Formula  Symmetry  Method  Result
SrMgIrZn2  P4/mmm, no. 123  r2SCAN  shortest Ir–Zn bond length 2.43 angstrom; shortest Mg–Ir bond length 2.44 angstrom; shortest Sr–Mg bond length 3.44 angstrom
CsCuZrTeS2  Cmcm, no. 63  r2SCAN+rVV10  shortest Cu–S bond length 2.27 angstrom; shortest Cu–Te bond length 2.59 angstrom; shortest Zr–S bond length 2.60 angstrom; shortest Cs–S bond length 3.45 angstrom
Zr2Co12As7  P-6, no. 174  r2SCAN  shortest Co–As bond length 2.23 angstrom; shortest Zr–As bond length 2.86 angstrom
Y2NiCu  Amm2, no. 38  r2SCAN  shortest Ni–Cu bond length 2.60 angstrom; shortest Y–Cu bond length 2.83 angstrom; shortest Y–Ni bond length 2.83 angstrom
Cs2LiInF6  Fm-3m, no. 225  r2SCAN  shortest In–F bond length 2.10 angstrom; shortest Li–F bond length 2.24 angstrom; shortest Cs–F bond length 3.07 angstrom
Pt3CuGa  C2/c  r2SCAN  shortest Pt–Cu bond length 2.57 angstrom; shortest Pt–Ga bond length 2.58 angstrom
Rb2K2OCl2  I4/mmm, no. 139  r2SCAN+rVV10  shortest K–O bond length 2.53 angstrom; shortest Rb–O bond length 2.65 angstrom; shortest Rb–Cl bond length 3.34 angstrom
ZnTiW(PO4)3  R3c, no. 161  r2SCAN+U  shortest P–O bond length 1.49 angstrom; shortest Ti–O bond length 1.89 angstrom; shortest W–O bond length 2.04 angstrom; shortest Zn–O bond length 2.13 angstrom